Computed values

compound  space group  theory  remark  result  measured
Ni₂Sr₂O₅  Pbam  r2SCAN+U  -  largest atomic moment 1.18 μB; magnetisation 0.21 T; size of the spin polarisation at Fermi level 99 %; lead of parallel spins over the best other order 21 meV per magnetic atom  -
WVCl₅  C2/m  r2SCAN+U+rVV10  -  largest atomic moment 2.44 μB; magnetisation 0.00 T; lead of parallel spins over the best other order -43 meV per magnetic atom  -
MnP₂  Pnnm  r²SCAN  -  largest atomic moment 1.68 μB; magnetisation 0.00 T; size of the spin polarisation at Fermi level 0.0 %; lead of parallel spins over the best other order -48 meV per magnetic atom  -
NiAg₂O₂  P3̄1m  r²SCAN  -  largest atomic moment 1.58 μB; magnetisation 0.00 T; size of the spin polarisation at Fermi level 0.0 %; lead of parallel spins over the best other order -5 meV per magnetic atom  -
EuSrBr₂F₂  P4mm  r2SCAN+rVV10  the magnetic order is undecided  largest atomic moment 6.77 μB; magnetisation 0.64 T; lead of parallel spins over the best other order 0.0 meV per magnetic atom  -
Co₄Fe₂ZrP₄  Amm2  r²SCAN  -  largest atomic moment 1.09 μB; magnetisation 0.34 T; size of the spin polarisation at Fermi level 9 %; lead of parallel spins over the best other order 54 meV per magnetic atom  -
MnBiO₃  R3c  r²SCAN  -  largest atomic moment 3.42 μB; magnetisation 0.76 T; size of the spin polarisation at Fermi level 100 %; lead of parallel spins over the best other order 58.2 meV per magnetic atom  MnBiO3 (monoclinic perovskite, C2): ordered moment 3.2 μB (for Mn, 20 K, neutron powder diffraction); MnBiO3 (perovskite): saturation moment per atom 0.72 μB
Na2Mn(CO3)2  R-3  r2SCAN+U  -  largest atomic moment 4.28 μB; magnetisation 0.00 T; lead of parallel spins over the best other order -6 meV per magnetic atom  -
Mn₂CoO₄  Cmcm  r2SCAN+U  -  largest atomic moment 3.42 μB; magnetisation 0.85 T; size of the spin polarisation at Fermi level 100 %; lead of parallel spins over the best other order -25 meV per magnetic atom  Mn2CoO4 (spinel): saturation moment per atom 0.014 μB (4 K)
Fe₃B₂  Immm  r²SCAN  -  largest atomic moment 2.47 μB; magnetisation 1.80 T; size of the spin polarisation at Fermi level 40 %; lead of parallel spins over the best other order 54 meV per magnetic atom  -
CuOsCoTi₃  P3m1  r²SCAN  -  largest atomic moment 1.52 μB; magnetisation 0.08 T; size of the spin polarisation at Fermi level 42 %; lead of parallel spins over the best other order 15 meV per magnetic atom  -
BiMn  P6₃/mmc  r²SCAN  -  largest atomic moment 4.23 μB; magnetisation 0.96 T; size of the spin polarisation at Fermi level 69 %; lead of parallel spins over the best other order 98 meV per magnetic atom  BiMn (hexagonal, P63/mmc): saturation magnetisation 0.779 T; BiMn (low-temperature phase (LTP), P63/mmc): ordered moment 3.8 μB (for Mn, low temperature, approximate, neutron scattering)